DFT results

With r2SCAN meta-GGA, we obtain for Pd2In3 [P-3m1] (-1% uniaxial deformation along [11-20]) a min. optical phonon freq. at Γ (imag. as negative) of 90.82 cm^-1.

With DFT (PBEsol), we obtain for a neutral H interstitial (H_i) in Sc3Pd2Ge4 [C2/m] (27-atom supercell) an average DOS within approximately ±0.4 eV of the Fermi level of 0.382 states/eV per atom.

Calculations on LiCo2P3O10 [P2_1/m] with r²SCAN+U and HSE06 yield a total (electronic + ionic) dielectric constant of 7.2.

Calculations on Mg2Co2Ge [P4/mbm] with r2SCAN meta-GGA (remark: With all its spins parallel, the crystal lies 50 meV per spin above this order in r2SCAN, which is far more than in the model. So its spins don't follow the model, and none of these values can be relied on) yield a Curie-Weiss temperature θCW of 1010 K.

With r²SCAN+rVV10 with HSE06 band edges, we obtain for a F-for-Se substitution (F_Se) in Ag2SnSe3 [Imm2] (4d site at (0, 0.17, 0.25)) a donor level (0/+) above Ev of 0.05 eV and a donor level (0/+) below Ec of 0.06 eV.

With r2SCAN meta-GGA, we obtain for MgNi2In2 [P2_1/m] an average volume per atom of 17.2 Å³/atom.

Calculations on CaScH5 [C2/c] with r²SCAN with spin–orbit coupling yield a VB spin splitting of 0.00 meV, a linear spin-splitting coefficient for holes of 0.00 eV Å, a spin splitting ΔCB of 0.00 meV and a CB spin-splitting coefficient α of 0.00 eV Å.

With r2SCAN meta-GGA, we obtain for a neutral missing Sr atom (v_Sr) in SrMg3SiN4 [I4_1/a] (Sr-rich limit) an E_form of 5.27 eV.

Calculations on AuScS2 [C2/c] with r²SCAN shifted to the HSE06 gap yield an index of refraction along b at a wavelength of 589 nm of 2.89, a refractive index (589 nm, 11° from c) of 2.98 and a principal refractive index at 589 nm (27° from a) of 3.25.

Calculations on Ni12InSn3 [P4/mmm] with r2SCAN meta-GGA yield an avg. Bader charge (Ni) of -0.19 e, an avg. Bader charge (In) of 0.54 e and an avg. Bader charge (Sn) of 0.57 e.

With GW (G₀W₀@r²SCAN), we obtain for Cs4AuLiAs2 [C2/m] a calculated Eg (direct) of 1.934 eV.

Calculations on Cs2KPa2O7 [I4/mmm] with r2SCAN meta-GGA yield a λ_dip (reflectance) of 500 nm and a reflectance at the dip of 6 %.